Computed values

Task: estimate the r²SCAN result for Au2CaSiTe4 (I-42m).
Answer: unit-cell volume 516.9 Å³ and number of formula units Z 2

Q: What does r²SCAN give for SrZn<sub>2</sub>As<sub>2</sub> (I4/mmm)?
A: The unit cell volume is 217.4 Å³ and the number of atoms in the cell is 10.

Task: estimate the r²SCAN result for HfV<sub>3</sub>O<sub>8</sub> (Immm).
Answer: unit cell volume 250.6 Å³ and number of atoms in the cell 24

Q: What does GGA-PBEsol give for iodargyrite (AgI)?
A: The volume of the unit cell is 134.1 Å³ and the number of atoms in the cell is 4.